Within PBEsol, ordered In0.5Ga0.5N (R3m, rhombohedral) (+1% uniaxial strain along [0001], other dimensions held) is found to have an energy relative to the unstrained cell of 1.023 meV/atom and a uniaxial stress, positive in tension of 3.112 GPa.